First-principles data

Calculations on a random mixed crystal of AgAl<sub>x</sub>Ga<sub>1−x</sub>Se<sub>2</sub> (x = 0.25) (I-42d) with r2SCAN yield an average Al–Se nearest-neighbor distance of 2.40 angstrom and an average Ga–Se nearest-neighbor distance of 2.42 angstrom.

With r2SCAN+U, we obtain for spinel MgCo<sub>2</sub>O<sub>4</sub> a single-crystal elastic constant C11 of 284 GPa, a single-crystal elastic constant C12 of 180 GPa and a single-crystal elastic constant C44 of 121 GPa.

Calculations on the (10-11) surface of 2H-CuScO2 (P63/mmc) (ending in half a plane of Sc over O) with r2SCAN yield a vertical relaxation of surface scandium (negative towards the centre of the slab) of -0.30 angstrom.

With r2SCAN, we obtain for Ta3Nb4In (P4/mmm) a bulk resistivity times mean free path along the axis where the product is largest of 9.28 ×10⁻¹⁶ Ω m².

With r2SCAN+rVV10 and r2SCAN, we obtain for MgH<sub>2</sub>P<sub>2</sub>O<sub>6</sub>·4H<sub>2</sub>O (P-1) a position of the strongest infrared absorption band of 3186 1/cm, an intensity of the strongest IR band of 4549 km/mol, a total infrared intensity of 23395 km/mol and a highest longitudinal-optic (LO) polar mode frequency of 3680 1/cm.

With r2SCAN+rVV10, we obtain for C<sub>10</sub>H<sub>10</sub>BrF<sub>6</sub>N<sub>2</sub>P (P2<sub>1</sub>/c) a formation energy of -0.7 eV atom⁻¹.

Calculations on a vacant Mg site (VMg) in MgCdSe<sub>2</sub> (R3m) with r2SCAN+rVV10 with HSE06 band edges yield a transition level ε(−/2−) measured from the VBM of 1.34 eV and a transition level ε(−/2−) measured down from the CBM of 0.97 eV.

With r2SCAN, we obtain for Au<sub>4</sub>SnSb<sub>3</sub> (Imm2) (remark: metallic, and in good metals electrons carry most of the heat) a Pugh's ratio B/G of 4.95, a longitudinal wave speed c<sub>L</sub> of 3.21 km s⁻¹, a shear sound velocity of 1.28 km s⁻¹, an average speed of sound of 1.45 km s⁻¹, a Debye temperature (Θ<sub>D</sub>) of 151 K and a glass limit of κ<sub>lat</sub> of 0.39 W/(m·K).